LaAlO3 glass, substitutional Si impurity at the Al site (Si(Al)), ⟨…⟩ over sites
functional: r²SCAN
remark: the same calculation in HSE06 failed its lab check; a learned potential made the glass
ε(0/+) − Ev: 3.96 eV
ε(-/0) − Ev: 3.55 eV
ε(-/+) − Ev: 3.76 eV

LuBi(BO3)2 (R-3), substitutional Sn impurity at the Bi site (Sn(Bi))
functional: HSE06
ε(-/+) − Ev: 2.80 eV
Ec − ε(-/+): 2.45 eV

Cu2MoSe4 (P-42m), substitutional Mn impurity at the Cu site (Mn(Cu))
functional: HSE06
ε(0/+) − Ev: 0.29 eV
Ec − ε(0/+): 1.06 eV
ε(-/0) − Ev: 1.15 eV
Ec − ε(-/0): 0.20 eV

SrCuSF (P4/nmm), missing S atom (v(S))
functional: DD-RSH-CAM
ε(2-/-) − Ev: 3.68 eV
Ec − ε(2-/-): 0.25 eV

AlN (aluminium nitride), antisite N on the Al sublattice (N(Al))
functional: DD-RSH-CAM
ε(+/2+) − Ev: 1.80 eV
Ec − ε(+/2+): 4.67 eV
ε(0/+) − Ev: 3.09 eV
Ec − ε(0/+): 3.38 eV
ε(-/0) − Ev: 3.23 eV
Ec − ε(-/0): 3.24 eV

BaZn2(PO4)2 (P21/c), Ba self-interstitial (Ba(i))
functional: r2SCAN with HSE06 band edges
remark: further charges may be stable
ε(+/2+) − Ev: 4.18 eV
Ec − ε(+/2+): 1.93 eV

6H-rubidium magnesium trifluoride, F self-interstitial (F(i))
functional: HSE06
ε(0/+) − Ev: 1.26 eV
Ec − ε(0/+): 8.04 eV
ε(-/0) − Ev: 3.08 eV
Ec − ε(-/0): 6.22 eV

chalcopyrite cadmium tin diphosphide, substitutional Li impurity at the Cd site (Li(Cd))
functional: DD-RSH-CAM
ε(-/0) − Ev: 0.03 eV
Ec − ε(-/0): 1.20 eV

Ge2ON2 (Cmc21), Sb on Ge's site
functional: HSE06
remark: further charges may be stable
ε(-/+) − Ev: 3.34 eV
Ec − ε(-/+): 1.09 eV

LiBaAs (P-6m2), substitutional Fe impurity at the Li site (Fe(Li))
functional: r2SCAN+rVV10 with HSE06 band edges
ε(0/+) − Ev: 1.01 eV
Ec − ε(0/+): 0.21 eV

In2TeSe2 (I41md), substitutional Sn impurity at the In site (Sn(In))
functional: r2SCAN+rVV10 with HSE06 band edges
remark: further charges may be stable
ε(-/+) − Ev: 1.30 eV
Ec − ε(-/+): 0.90 eV

YF3 (yttrium(III) fluoride) (P63/m), substitutional S impurity at the F site (S(F))
functional: r2SCAN with HSE06 band edges
remark: further charges may be stable
ε(-/0) − Ev: 5.21 eV
Ec − ε(-/0): 5.22 eV

KAgO (I4/mmm), substitutional Sr impurity at the Ag site (Sr(Ag))
functional: DD-RSH-CAM
remark: further charges may be stable
ε(0/+) − Ev: 3.51 eV
Ec − ε(0/+): 0.74 eV

BaAl4O7 (Pnma), substitutional Mg impurity at the Al site (Mg(Al)), Wyckoff position 8d at (0.16, 0.0, 0.8)
functional: r2SCAN with HSE06 band edges
remark: further charges may be stable
ε(-/0) − Ev: 1.86 eV
Ec − ε(-/0): 4.17 eV

orthorhombic strontium hafnium oxide (Pnma), missing O atom (v(O)), Wyckoff 4c, x = 0.48, y = 0.25, z = 0.57
functional: r2SCAN with HSE06 band edges
remark: further charges may be stable
ε(+/2+) − Ev: 3.55 eV
Ec − ε(+/2+): 2.30 eV
ε(0/+) − Ev: 4.47 eV
Ec − ε(0/+): 1.39 eV

ZnSeO3 (zinc selenite) (Pnma), substitutional Cu impurity at the Zn site (Cu(Zn))
functional: HSE06
ε(0/+) − Ev: 0.04 eV
Ec − ε(0/+): 5.13 eV
ε(-/0) − Ev: 2.84 eV
Ec − ε(-/0): 2.34 eV